## Y$_6$InP$_2$S$_3$ (C2/m, no. 12)
r²SCAN results
V$_{zz}$(In): 15.0 ×10²¹ V/m²
indium electric field gradient (EFG) asymmetry parameter: 0.38
In quadrupolar coupling constant C$_Q$ (absolute value): 280 MHz
highest ν$_{NQR}$(In): 46.2 MHz
V$_{zz}$(P): 0.89 ×10²¹ V/m²
phosphorus electric field gradient (EFG) asymmetry parameter: 0.32

## Ti$_{12}$Sn$_3$Sb (Pmmm, no. 47)
r²SCAN results
V$_{zz}$(Sb): 0.02 ×10²¹ V/m²

## Li₂RbF₃ (I4/mmm, #139)
r²SCAN results
V$_{zz}$(Rb): 7.17 ×10²¹ V/m²
rubidium electric field gradient (EFG) asymmetry parameter: 0.00
Rb quadrupolar coupling constant C$_Q$ (absolute value): 23.1 MHz
highest ν$_{NQR}$(Rb): 11.6 MHz
V$_{zz}$(Li): 0.07 ×10²¹ V/m²
lithium electric field gradient (EFG) asymmetry parameter: 0.00

## BaMgGa (P-62m)
r²SCAN results
V$_{zz}$(Ba): -4.80 ×10²¹ V/m²
barium electric field gradient (EFG) asymmetry parameter: 0.26
Ba quadrupolar coupling constant C$_Q$ (absolute value): 27.4 MHz
highest ν$_{NQR}$(Ba): 13.8 MHz
V$_{zz}$(Mg): 0.10 ×10²¹ V/m²
magnesium electric field gradient (EFG) asymmetry parameter: 0.03

## C$_{15}$H$_{14}$FNO$_2$ (C2, no. 5)
r²SCAN+rVV10 results
V$_{zz}$(N): -7.48 ×10²¹ V/m²
nitrogen electric field gradient (EFG) asymmetry parameter: 0.05
N quadrupolar coupling constant C$_Q$ (absolute value): 3.70 MHz
highest ν$_{NQR}$(N): 2.82 MHz
V$_{zz}$(F): 27.3 ×10²¹ V/m²
fluorine electric field gradient (EFG) asymmetry parameter: 0.16

## Mg3Ag3Al2 (Immm)
r²SCAN results
V$_{zz}$(Al): -1.04 ×10²¹ V/m²
aluminum electric field gradient (EFG) asymmetry parameter: 0.40
Al quadrupolar coupling constant C$_Q$ (absolute value): 3.68 MHz
highest ν$_{NQR}$(Al): 1.07 MHz

## ZnAs$_2$F$_8$ (C2/c, no. 15)
r²SCAN+rVV10 results
V$_{zz}$(Zn): -1.43 ×10²¹ V/m²
zinc electric field gradient (EFG) asymmetry parameter: 0.60
Zn quadrupolar coupling constant C$_Q$ (absolute value): 4.23 MHz
highest ν$_{NQR}$(Zn): 1.20 MHz
V$_{zz}$(As): -24.3 ×10²¹ V/m²
arsenic electric field gradient (EFG) asymmetry parameter: 0.07

## Ca5Rh (C2/m)
r²SCAN results
V$_{zz}$(Rh): 4.33 ×10²¹ V/m²
rhodium electric field gradient (EFG) asymmetry parameter: 0.56

## Pt$_3$InGa$_2$ (P2$_1$/m, no. 11)
r²SCAN results
V$_{zz}$(In): 7.79 ×10²¹ V/m²
indium electric field gradient (EFG) asymmetry parameter: 0.50
In quadrupolar coupling constant C$_Q$ (absolute value): 145 MHz
highest ν$_{NQR}$(In): 23.7 MHz

## C$_7$H$_2$BrF$_4$NO (P$\bar{1}$, no. 2)
r²SCAN+rVV10 results
V$_{zz}$(O): 20.0 ×10²¹ V/m²
oxygen electric field gradient (EFG) asymmetry parameter: 0.61
O quadrupolar coupling constant C$_Q$ (absolute value): 12.4 MHz
highest ν$_{NQR}$(O): 3.50 MHz
V$_{zz}$(N): -11.0 ×10²¹ V/m²
nitrogen electric field gradient (EFG) asymmetry parameter: 0.54

## Y$_2$PdPt$_2$ (P4/mbm, no. 127)
r²SCAN results
V$_{zz}$(Y): 5.66 ×10²¹ V/m²
yttrium electric field gradient (EFG) asymmetry parameter: 0.88
V$_{zz}$(Pd): 7.04 ×10²¹ V/m²
palladium electric field gradient (EFG) asymmetry parameter: 0.00
Pd quadrupolar coupling constant C$_Q$ (absolute value): 112 MHz
highest ν$_{NQR}$(Pd): 33.7 MHz

## KBS2O8 (P4/ncc)
r²SCAN results
V$_{zz}$(K): -0.25 ×10²¹ V/m²
potassium electric field gradient (EFG) asymmetry parameter: 0.00
K quadrupolar coupling constant C$_Q$ (absolute value): 0.358 MHz
highest ν$_{NQR}$(K): 0.179 MHz
V$_{zz}$(B): -0.151 ×10²¹ V/m²
boron electric field gradient (EFG) asymmetry parameter: 0.00